Q: What does r2SCAN give for Ca3BO3As (P63/mmc)?
A: The electron polaron coupling constant α is 1.33, the electron polaron binding energy is 59 meV, the m*_pol (electron) is 0.38 mₑ, the Fröhlich polaron coupling constant for holes is 3.13, the binding energy of the hole polaron is 143 meV and the m_pol (holes) is 4.8 mₑ.